Formula	Space group	Method	Remark	Magnetic moment per formula unit [μB]
MnNi3Ga	C2/c	r2SCAN	other calculations of this phase find no net moment	4.64
intermetallic Th₃PdAl₅	#189	r2SCAN	-	0.00
copper vanadium selenide (CuV₂Se₄)	#6	r2SCAN	-	3.10
O3-type NaFeO₂	-	PBEsol	not the ground state	4.72
half-Heusler VFeSb	-	r2SCAN	-	0.00
α-quartz BeF₂	-	r2SCAN+rVV10	-	0.00
Fe3Al	Cmcm	r2SCAN	another spin order may be lower	7.07
Li3PS4	Pnma	r2SCAN	-	0.00
intermetallic Ti₅Co₄Al	#123	optB86b-vdW	-	2.24
Ac₄O₅Te	#119	r2SCAN	-	0.00
calcium silver germanide (CaAg₂Ge₂)	#139	r2SCAN	-	0.00
cesium manganese antimonide (Cs₆MnSb₃)	#11	PBE	another spin order may be lower	4.0